Simulation summary

compound  space group  theory  B_0 [GPa]
Co2Sc2Si2C  C2/m  r2SCAN meta-GGA  156
MnEuOS  P6_3mc  r2SCAN meta-GGA  68